Computed values

tetragonal ScMnCuSi2 (space group I-4m2); r2SCAN (remark: metallic, and in good metals electrons carry most of the heat); bulk over shear modulus: 1.87; longitudinal sound speed: 6.33 km/s; transverse sound speed: 3.54 km/s; mean sound speed: 3.94 km/s; Debye temperature: 475 K; minimum lattice thermal conductivity: 1.2 W/(m K)
monoclinic Ba7B4Se13 (space group C2/c); r²SCAN+rVV10; bulk over shear modulus: 1.82; longitudinal sound speed: 3.43 km/s; transverse sound speed: 1.93 km/s; mean sound speed: 2.14 km/s; Debye temperature: 208 K; minimum lattice thermal conductivity: 0.43 W/(m K)
tetragonal ZrRu4Sn3 (space group I4/mmm); r2SCAN (remark: metallic, and in good metals electrons carry most of the heat); bulk over shear modulus: 2.32; longitudinal sound speed: 5.42 km/s; transverse sound speed: 2.84 km/s; mean sound speed: 3.18 km/s; Debye temperature: 371 K; minimum lattice thermal conductivity: 0.95 W/(m K)
orthorhombic MgZr3PdPt2In2 (space group Amm2); r2SCAN (remark: metallic, and in good metals electrons carry most of the heat); bulk over shear modulus: 2.59; longitudinal sound speed: 4.57 km/s; transverse sound speed: 2.31 km/s; mean sound speed: 2.59 km/s; Debye temperature: 287 K; minimum lattice thermal conductivity: 0.71 W/(m K)
TiTaGe (space group P-62m); r2SCAN (remark: metallic, and in good metals electrons carry most of the heat); bulk over shear modulus: 2.03; longitudinal sound speed: 5.39 km/s; transverse sound speed: 2.94 km/s; mean sound speed: 3.28 km/s; Debye temperature: 385 K; minimum lattice thermal conductivity: 0.98 W/(m K)
orthorhombic MgZrInGa (space group Pmmm); r2SCAN (remark: metallic, and in good metals electrons carry most of the heat); bulk over shear modulus: 1.47; longitudinal sound speed: 5.07 km/s; transverse sound speed: 3.03 km/s; mean sound speed: 3.35 km/s; Debye temperature: 370 K; minimum lattice thermal conductivity: 0.85 W/(m K)
cubic Si3Cl8 (space group F-43c); r²SCAN+rVV10; bulk over shear modulus: 1.54; longitudinal sound speed: 2.87 km/s; transverse sound speed: 1.69 km/s; mean sound speed: 1.87 km/s; Debye temperature: 184 K; minimum lattice thermal conductivity: 0.38 W/(m K)
monoclinic Rb6Si2O7 (space group P2_1/c); r2SCAN; bulk over shear modulus: 2.09; longitudinal sound speed: 4.17 km/s; transverse sound speed: 2.25 km/s; mean sound speed: 2.52 km/s; Debye temperature: 280 K; minimum lattice thermal conductivity: 0.68 W/(m K)